crystal	symmetry	theory	remark	result
PbMn4S8	R-3m	r²SCAN	-	theoretical band gap 0.00 eV
Ag2GaCrF8	Cmmm	r²SCAN + SOC	-	magnetic anisotropy constant 0.056 MJ/m³; magnetic anisotropy energy 0.059 meV per magnetic atom; magnetic anisotropy field 0.68 T; magnetic hardness parameter 1.28; bound on the energy product 8 kJ/m³; spin magnetisation 0.21 T
monoclinic CuPdTe4	P2/m, No. 10	r²SCAN+rVV10	-	nearest neighbours (Cu–Te) 2.61 Å; nearest neighbours (Pd–Te) 2.68 Å
tetragonal CoZrSbO6	P4_2nm, No. 102	r²SCAN+U	-	mean on site force constant (Co) 214 N/m; mean on site force constant (Zr) 315 N/m; mean on site force constant (Sb) 538 N/m; mean on site force constant (O) 218 N/m
orthorhombic YSc3Se4	Cmmm, No. 65	r²SCAN	-	reflectance (450 nm) 8 %; reflectance (550 nm) 39 %; reflectance (633 nm) 63 %; reflectance (650 nm) 67 %
Rh5PtZn6	Cmmm	r²SCAN	-	colour CIELAB (L*) 77; colour CIELAB (a*) -1; colour CIELAB (b*) 0.00; colour CIELAB (C*) 1
Pnnm RuP2(101) on Ibam SiSe2(010)	-	r²SCAN+rVV10 with HSE06 band edges	-	valence offset (film less substrate) 1.33 eV; conduction offset (film less substrate) -0.28 eV
orthorhombic Sc6Cu2Al	Immm, No. 71	r²SCAN	-	volume 20.6 Å³/atom
non-crystalline Ta2O5-BaO-TiO2-Nb2O5 (27.9 mol% BaO, 25 mol% TiO2 and 8.8 mol% Nb2O5, balance Ta2O5)	-	r²SCAN+rVV10	a learned potential made the glass; this method failed its lab check; its conductivities tend to be low	Allen-Feldman thermal conductivity (600 K) 0.737 W/(m K)
Ni3Rh2B2	C2/m	r²SCAN	-	mean Bader charge (Ni) 0.12 e; mean Bader charge (Rh) -0.12 e; mean Bader charge (B) -0.06 e
trigonal RbNiRhF6	P312, No. 149	r²SCAN+U	-	quadrupole coupling size (Ni) 2.43 MHz; highest NQR line (Ni) 1.21 MHz; field gradient Vzz (Rh) -1.21 ×10²¹ V/m²; field gradient's asymmetry (Rh) 0.00; field gradient Vzz (F) 12.5 ×10²¹ V/m²; field gradient's asymmetry (F) 0.75
hexagonal SrRh2Ga9	P6/mmm, No. 191	r²SCAN	-	mean Bader charge (Sr) 1.41 e; mean Bader charge (Rh) -1.11 e; mean Bader charge (Ga) 0.09 e